Formula & Space group & Method & m$_{e}$* [m0] \\
\hline
RbLuSe4 & P4/nbm & r2SCAN+rVV10 & 0.49 \\
ordered Mg$_{0.75}$Zn$_{0.25}$Se & #215 & GLLB-SC & 0.21 \\
In$_{5}$KS$_{8}$ & #12 & r2SCAN meta-GGA & 0.21 \\
C12H17N3O3 & P-1 & r2SCAN+rVV10 & 5.30 \\